Computed values

ScIrPdGa in F-43m / r2SCAN / average QTAIM charge of Sc: 1.62 e / average QTAIM charge of Ir: -1.42 e / average QTAIM charge of Pd: -0.67 e / average QTAIM charge of Ga: 0.47 e
Ba2YRhO6 in Fm-3m / r2SCAN / average QTAIM charge of Ba: 1.58 e / average QTAIM charge of Y: 2.17 e / average QTAIM charge of Rh: 1.85 e / average QTAIM charge of O: -1.20 e
NaNb2O4(AsO4) in P2_1/c / r2SCAN / average QTAIM charge of Na: 0.91 e / average QTAIM charge of Nb: 2.87 e / average QTAIM charge of As: 2.89 e / average QTAIM charge of O: -1.19 e
Zr2AlSe (zirconium aluminum selenide) in Cmcm / r2SCAN / average QTAIM charge of Zr: 1.17 e / average QTAIM charge of Al: -0.99 e / average QTAIM charge of Se: -1.34 e
AcCrO4Br in C2/m / r2SCAN / average QTAIM charge of Cr: 2.22 e / average QTAIM charge of Ac: 2.37 e / average QTAIM charge of Br: -0.71 e / average QTAIM charge of O: -0.97 e
YPt7 in Fm-3m / r2SCAN / average QTAIM charge of Y: 1.79 e / average QTAIM charge of Pt: -0.26 e
PtTi4S8 (platinum titanium sulfide) in C2/m / r2SCAN / average QTAIM charge of Pt: 0.35 e / average QTAIM charge of Ti: 1.78 e / average QTAIM charge of S: -0.93 e
LaAgIn in P-62m / r2SCAN / average QTAIM charge of La: 1.40 e / average QTAIM charge of Ag: -1.01 e / average QTAIM charge of In: -0.39 e
CaCuGeO4·H2O in P2_1/c / r2SCAN+U / average QTAIM charge of Ca: 1.64 e / average QTAIM charge of Cu: 1.20 e / average QTAIM charge of Ge: 2.43 e / average QTAIM charge of O: -1.31 e / average QTAIM charge of H: 0.63 e
C17H17N3O3 in P-1 / r2SCAN+rVV10 / average QTAIM charge of C: 0.35 e / average QTAIM charge of H: 0.09 e / average QTAIM charge of O: -1.17 e / average QTAIM charge of N: -1.30 e
Na2CaPuBr8 (sodium calcium plutonium bromide) in P2/m / r2SCAN+U / average QTAIM charge of Na: 0.88 e / average QTAIM charge of Ca: 1.58 e / average QTAIM charge of Pu: 2.13 e / average QTAIM charge of Br: -0.68 e
Cs3PaPu3Se8 (cesium protactinium plutonium selenide) in R-3m / r2SCAN+rVV10 / average QTAIM charge of Cs: 0.79 e / average QTAIM charge of Pa: 2.11 e / average QTAIM charge of Pu: 1.74 e / average QTAIM charge of Se: -1.21 e
BaLaGaO4 (barium lanthanum gallium oxide) in P2_12_12_1 / r2SCAN / average QTAIM charge of Ba: 1.56 e / average QTAIM charge of La: 2.16 e / average QTAIM charge of Ga: 1.83 e / average QTAIM charge of O: -1.39 e
Sc-Zr-In compound ScZr9In2 in P4/mmm / r2SCAN / average QTAIM charge of Sc: 1.18 e / average QTAIM charge of Zr: 0.20 e / average QTAIM charge of In: -1.49 e
Mg(H2SO4)2(HSO4)2 in P2_1/c / r2SCAN+rVV10 / average QTAIM charge of Mg: 1.80 e / average QTAIM charge of H: 0.68 e / average QTAIM charge of S: 4.09 e / average QTAIM charge of O: -1.39 e
TaO2 in P21/c / r2SCAN / average QTAIM charge of Ta: 2.57 e / average QTAIM charge of O: -1.28 e
Cu2(SO4)3 in C2/c / r2SCAN / average QTAIM charge of Cu: 1.43 e / average QTAIM charge of S: 4.06 e / average QTAIM charge of O: -1.25 e
YRhP in P-6m2 / r2SCAN / average QTAIM charge of Y: 1.84 e / average QTAIM charge of Rh: -0.91 e / average QTAIM charge of P: -0.93 e
yttrium fluoride in P6_3cm / r2SCAN / average QTAIM charge of Y: 2.44 e / average QTAIM charge of F: -0.81 e
CaYbC2Br in P-1 / r2SCAN / average QTAIM charge of Ca: 1.45 e / average QTAIM charge of Yb: 1.54 e / average QTAIM charge of C: -1.06 e / average QTAIM charge of Br: -0.86 e
AgMoO2(PO4) in P2_1/c / r2SCAN / average QTAIM charge of Ag: 0.82 e / average QTAIM charge of Mo: 2.86 e / average QTAIM charge of P: 3.89 e / average QTAIM charge of O: -1.26 e
PuOSe in P4/nmm / r2SCAN / average QTAIM charge of Pu: 2.16 e / average QTAIM charge of O: -1.25 e / average QTAIM charge of Se: -0.91 e
Ba2GeTe2Se2 in P2_1/m / r2SCAN+rVV10 / average QTAIM charge of Ba: 1.46 e / average QTAIM charge of Ge: 0.72 e / average QTAIM charge of Te: -0.83 e / average QTAIM charge of Se: -0.98 e
Fe2Co3Pt4 in C2/m / r2SCAN / average QTAIM charge of Fe: 0.80 e / average QTAIM charge of Co: 0.42 e / average QTAIM charge of Pt: -0.71 e
Sc-Mg-Fe compound Sc5Mg2Fe2 in Cmce / r2SCAN / average QTAIM charge of Sc: 1.17 e / average QTAIM charge of Mg: -0.73 e / average QTAIM charge of Fe: -2.19 e
Ti-Ta-Bi compound TiTaBi in P4/nmm / r2SCAN+rVV10 / average QTAIM charge of Ti: 0.96 e / average QTAIM charge of Ta: -0.37 e / average QTAIM charge of Bi: -0.59 e
YAgTe2 (yttrium silver telluride) in Amm2 / r2SCAN+rVV10 / average QTAIM charge of Ag: 0.06 e / average QTAIM charge of Y: 1.80 e / average QTAIM charge of Te: -0.93 e
LaEuPd2 in Amm2 / r2SCAN / average QTAIM charge of La: 1.40 e / average QTAIM charge of Eu: 1.22 e / average QTAIM charge of Pd: -1.31 e
SrCu4Sb2 (strontium copper antimonide) in P4_2/mnm / r2SCAN / average QTAIM charge of Sr: 1.35 e / average QTAIM charge of Cu: 0.01 e / average QTAIM charge of Sb: -0.70 e
Ba2CaUS6 in P21/c / r2SCAN+rVV10 / average QTAIM charge of Ba: 1.53 e / average QTAIM charge of Ca: 1.50 e / average QTAIM charge of U: 2.20 e / average QTAIM charge of S: -1.13 e
Ni4CuZn5 in P4/mmm / r2SCAN / average QTAIM charge of Ni: -0.24 e / average QTAIM charge of Cu: -0.14 e / average QTAIM charge of Zn: 0.22 e
La2Zn3Si (lanthanum zinc silicide) in Fmmm / r2SCAN / average QTAIM charge of La: 1.42 e / average QTAIM charge of Zn: -0.55 e / average QTAIM charge of Si: -1.20 e